Simulation summary

Calculations on Gd2Cu2Cd [P4/mbm, No. 127] with DFT (r2SCAN) yield a mean Bader atomic volume of gadolinium of 19.1 Å3, a mean Bader atomic volume of copper of 20.9 Å3 and a mean Bader atomic volume of cadmium of 27.5 Å3.